Simulation summary

Ta2Nb2C3 in No. 12 / r²SCAN / energy above the hull (EAH) 8 meV/atom / cohesion energy 8.07 eV/atom / DOS at EF 0.36 per eV per atom / Sommerfeld parameter γ from the bare DOS at EF 5.95 mJ/(mol K²) / density 11.11 g/cc / ΔEf with SOC -0.695 eV/atom
TaIrSi in No. 11 / r²SCAN / energy above the hull (EAH) 47 meV/atom / cohesion energy 7.42 eV/atom / DOS at EF 0.32 per eV per atom / Sommerfeld parameter γ from the bare DOS at EF 2.22 mJ/(mol K²) / density 15.08 g/cc / ΔEf with SOC -0.825 eV/atom
Fe2Pt in No. 227 / r²SCAN / energy above the hull (EAH) 90 meV/atom / cohesion energy 5.17 eV/atom / DOS at EF 0.47 per eV per atom / Sommerfeld parameter γ from the bare DOS at EF 3.30 mJ/(mol K²) / density 13.1 g/cc / ΔEf with SOC -0.151 eV/atom
La2Ru2Zn15 in No. 166 / r²SCAN / energy above the hull (EAH) 20 meV/atom / cohesion energy 2.50 eV/atom / DOS at EF 0.28 per eV per atom / Sommerfeld parameter γ from the bare DOS at EF 12.3 mJ/(mol K²) / density 7.95 g/cc
Y3Cu4Ge2 in P-62m / r²SCAN / energy above the hull (EAH) 56 meV/atom / cohesion energy 4.51 eV/atom / DOS at EF 0.47 per eV per atom / Sommerfeld parameter γ from the bare DOS at EF 9.90 mJ/(mol K²) / density 6.72 g/cc
Sr6Rh2Sn in Immm / r²SCAN / energy above the hull (EAH) 39 meV/atom / cohesion energy 3.12 eV/atom / DOS at EF 0.32 per eV per atom / Sommerfeld parameter γ from the bare DOS at EF 6.75 mJ/(mol K²) / density 4.64 g/cc / ΔEf with SOC -0.347 eV/atom
ScMg5Ag6 in No. 71 / r²SCAN / energy above the hull (EAH) 21 meV/atom / cohesion energy 2.69 eV/atom / DOS at EF 0.40 per eV per atom / Sommerfeld parameter γ from the bare DOS at EF 11.4 mJ/(mol K²) / density 6.11 g/cc
Sr3Zn2Ga4 in P-6m2 / r²SCAN / energy above the hull (EAH) 17 meV/atom / cohesion energy 2.66 eV/atom / DOS at EF 0.54 per eV per atom / Sommerfeld parameter γ from the bare DOS at EF 11.34 mJ/(mol K²) / density 4.84 g/cc